Calculated properties

Within r2SCAN, orthorhombic Mn₅Co (space group Cmmm) is found to have a unit cell volume of 163.2 Å³, a number of atoms in the cell of 12 and a volume per atom of 13.60 Å³.